Calculated properties

| Compound | Space group | Theory | Result |
|---|---|---|---|
| CdMgO2 | R-3m | r2SCAN | unit cell volume (hexagonal axes) 134.2 Å³; number of formula units Z 3; volume per atom 11.18 Å³ |
| InPdNiAu | P3m1 | PBEsol | unit cell volume (Z = 1) 63.40 Å³; volume per atom 15.85 Å³ |
| Nb2Ta2CN3 | P-3m1 | r2SCAN | unit cell volume (Z = 1) 88.30 Å³ |
| In6N5As | Cm | r2SCAN | unit cell volume 417.6 Å³; number of atoms in the cell 24 |
| ZnCsAs | P6_3/mmc | PBEsol | unit cell volume 179.3 Å³; number of formula units Z 2 |
| MgFr4P2 | R-3m | r2SCAN | unit cell volume (hexagonal axes, Z = 3) 1018 Å³ |
| TiMn2O6 | P1 | r2SCAN | unit cell volume 273.0 Å³; number of atoms in the cell 27; volume per atom 10.11 Å³ |
| Mo4WNb | Cmmm | SevenNet-l3i5 (machine-learned potential) | unit cell volume (12 atoms) 195.5 Å³ |
| Zr3TiO8 | P-43m | rigid-ion Morse (force field) | unit cell volume (12 atoms) 133.0 Å³ |
| Ni2LaB2C | I4/mmm | r2SCAN | unit cell volume 139.5 Å³; number of atoms in the cell 12 |
| Gd2RbH2S2 | P6_3/mmc | r2SCAN | unit cell volume (Z = 2) 294.7 Å³ |
| MgCsSbF6 | F-43m | HSE06 | unit cell volume (Z = 4) 625.0 Å³; volume per atom 17.36 Å³ |
| spinel In2CdO4 | Fd-3m | PBEsol | unit cell volume 781.0 Å³; number of formula units Z 8; volume per atom 13.95 Å³ |
| CuPt5Mn6 | Pmmm | MACE-MPA-0 (machine-learned potential) | unit cell volume 177.9 Å³; number of atoms in the cell 12; volume per atom 14.82 Å³ |
| hcp Zn | P6_3/mmc | PET-OMat-S (machine-learned potential) | unit cell volume (2 atoms) 30.13 Å³ |
| BiCaBaBr | R-3m | PBEsol | unit cell volume (hexagonal axes, 24 atoms) 916.5 Å³ |
| LaRbS2 | R-3m | PBEsol | unit cell volume (hexagonal axes) 356.7 Å³; number of formula units Z 3; volume per atom 29.72 Å³ |
| SnPbTe2 | P4/mmm | PET-OMAD-S (machine-learned potential) | unit cell volume (4 atoms) 129.3 Å³ |
| C2HgN2O2 | C2/m | rev-vdW-DF2 | unit cell volume (14 atoms) 210.7 Å³ |
| AlTl2LiCl6 | Fm-3m | LDA | unit cell volume 851.9 Å³; number of formula units Z 4; volume per atom 21.30 Å³ |
| BiAuAsI | R3m | SevenNet-0+D3(BJ) (machine-learned potential) | unit cell volume (hexagonal axes) 400.4 Å³; number of formula units Z 3; volume per atom 33.36 Å³ |
| GaOsNp | Imma | PBE | unit cell volume (Z = 4) 213.1 Å³ |
| In2B2P3As | P3m1 | r2SCAN | unit cell volume 144.3 Å³; number of formula units Z 1; volume per atom 18.04 Å³ |
| K2TiS3 | C2/c | PBE | unit cell volume (Z = 4) 654.0 Å³ |
| MoTiSe4 | Cmmm | r2SCAN | unit cell volume 265.2 Å³; number of atoms in the cell 12 |
| BiAgCs2Cl6 double perovskite | Fm-3m | r2SCAN+D4 | unit cell volume (40 atoms) 1249 Å³; volume per atom 31.23 Å³ |
| monoclinic CoGe | C2/m | PBEsol | unit cell volume 205.3 Å³; number of atoms in the cell 16; volume per atom 12.83 Å³ |
| α-PbF2 | Pnma | PBEsol | unit cell volume 189.0 Å³; number of atoms in the cell 12 |
| Ga3IrHf3 | Cmcm | r2SCAN | unit cell volume 492.0 Å³; number of atoms in the cell 28 |
| Ir2Ca3Ge4 | C2/m | SevenNet-l3i5 (machine-learned potential) | unit cell volume (Z = 2) 379.5 Å³ |
| Na2ScBiS4 | P2/m | r2SCAN+D3(BJ)-ATM | unit cell volume (8 atoms) 173.4 Å³ |
| Bi2Ca2O7 | C2/c | r2SCAN | unit cell volume 1240 Å³; number of formula units Z 8 |